First-principles data

We ran r²SCAN on V2Rh3Pd (Cmmm) and found that its Pd quadrupolar coupling magnitude is 49.4 MHz and its highest pure quadrupole resonance frequency of palladium is 13.4 MHz.
We ran r²SCAN on HfNiIrAl (F-43m) and found that its reflectance dip wavelength is 460 nm and its dip reflectance is 36 %.